Simulation summary

With r2SCAN+U, we obtain for orthorhombic MnAlSiO5 in Pnnm, #58 a gap slope with pressure of -27.4 meV/GPa, a calculated gap slope with log volume of 3.61 eV, a calculated least direct gap slope with log volume of 3.27 eV, a log moment slope with log volume of 0.10 and a hydrostatic bulk modulus of 132 GPa. With r²SCAN, we obtain for tetragonal Ni6AsTe2 in I4mm, #107 an electrons per atom (filled shells, Te 5s) of 1.8, a band centre from the Fermi level (filled shells, Te 5s) of -12.61 eV, an electrons per atom (filled shells, Te 5p) of 4.3 and a band centre from the Fermi level (filled shells, Te 5p) of -4.66 eV. With r²SCAN, we obtain for tetragonal intermetallic ScNi2Ir in P4/mmm, #123 a mean Bader basin volume (Sc) of 9.0 Å³, a mean Bader basin volume (Ni) of 12.6 Å³ and a mean Bader basin volume (Ir) of 19.4 Å³. With r²SCAN, we obtain for the 193Ir nuclear gamma resonance (NGR) spectrum of tetragonal intermetallic YSc2Ir3 in P4/mmm, #123 a mean isomer shift against Ir metal of 1.19 mm/s. With r²SCAN, we obtain for tetragonal intermetallic NbMn2Ga5 in I4/mmm, #139 a states at the Fermi level per eV per atom of its element (Nb 4d) of 0.84, a states at the Fermi level per eV per atom of its element (Mn 3d) of 0.62, a states at the Fermi level per eV per atom of its element (Ga 4s) of 0.047 and a states at the Fermi level per eV per atom of its element (Ga 4p) of 0.16. Calculations on the (10-11) surface of Al7C3N3 in P63mc (ending in Al over AlC and, on the other side, ending in C over Al and N) with r²SCAN yield a mean surface energy of 1.87 J/m² and a mean tensile surface stress averaged over directions of 0.0 N/m. Calculations on monoclinic Mg2Ir2Si3 (magnesium iridium silicide) in C2/m, #12 with r²SCAN yield an interband ε2 (3 eV) of 11 and an interband ε2 (5 eV) of 10. Calculations on Mg2AgInSe4 in Cm with PBEsol (remark: doubtful: the gap is so narrow that the bands may be crossed or inverted) yield a calculated band gap of 0.13 eV. Calculations on hexagonal intermetallic Y2Mg3Cu in P63/mmc, #194 with r²SCAN yield a states at the Fermi level of 0.89 per eV per atom. Calculations on trigonal NaBaLaBr6 (sodium barium lanthanum bromide) in P-31c, #163 with r²SCAN yield a r2SCAN gap without the coupling of 4.46 eV. Calculations on orthorhombic Sr2MgBiSb (strontium magnesium bismuth antimonide) in Cmc21, #36 with r2SCAN+rVV10 yield a gap slope with pressure of -171 meV/GPa, a calculated gap slope with log volume of 5.06 eV and a hydrostatic bulk modulus of 29.7 GPa. Calculations on triclinic BaAg2SnTeS3 in P1, #1 with r2SCAN with spin–orbit coupling (remark: The undoped crystal's own electrons and holes change the coefficient by 10 μV/K or more up to 10¹⁸ per cm³ at 900 K, and the second set's often at heavier doping and lower temperature too. Those values hang on the gap, and on giving electrons and holes the same relaxation time. r2SCAN usually makes a gap too narrow. HSE06 gives these bands a gap of 1.31 eV) yield a undoped Seebeck coefficient (600 K) of -36 μV/K and a undoped Seebeck coefficient (900 K) of 100 μV/K.